First-principles data

formula & symmetry & case & theory & lattice thermal conductivity along c at 300 K by the Boltzmann equation in HSE06 [W/(m K)] \\
\hline
triclinic Ta$_{7}$Cu$_{3}$O$_{19}$ & #2 & temperature: 300 & HSE06 & 3.94 \\
orthorhombic Ti$_{2}$CaO$_{5}$ & #59 & temperature: 300 & HSE06 & 3.46 \\
NaGa3N3H & P3m1 & temperature: 300 & HSE06 & 6.62 \\